DFT results

hybrid DFT (HSE06) predicts that Al4Sb3As (P-43m) has a calculated band gap of 1.4 eV.
DFT-PBEsol gives Ga2PAs (Pmc21) a cell volume per atom of 21 Å3/atom.
r2SCAN+U predicts that Li2NiW2O8 (P-1) has an rms displacement u_rms of Li along [100] at T = 298 K of 0.114 Å, an rms vibrational amplitude of Li in the b direction at 298 K of 0.115 Å, a root-mean-square displacement of lithium along the c axis at 298 K of 0.110 Å, an rms displacement u_rms of Ni along [100] at T = 298 K of 0.069 Å, an rms vibrational amplitude of Ni in the b direction at 298 K of 0.071 Å and a root-mean-square displacement of nickel along the c axis at 298 K of 0.072 Å.
r2SCAN+D3(BJ) gives a sheet of ZrSnS2Se2 (Cm) (1 layer) a cleavage energy E_cl of 0.3 J m-2.
DFT (r2SCAN) gives HfZrC2 (P4/mmm) a ρ(300 K) of 16 uOhm cm.
r2SCAN, for the best-conducting or the mean polarisation predicts that BaPdGa (P213) (remark: above a zero of ε1 at 1.00 eV that is too damped to count) has an energy of the first plasmon for the polarisation of highest conductivity or averaged over polarisations of 8.45 eV.
r2SCAN with HSE06 band edges predicts that a N(O) center in Rh2O3(II) (site 8d at 0.15 0.11 0.39) has a no. of unpaired e⁻ (charge 0) of 1 and a no. of unpaired e⁻ (charge -1) of 0.00.
HSE06+D3(BJ) gives Sn3TiS4Se4 (P2/m) a calculated band gap of 0.6 eV.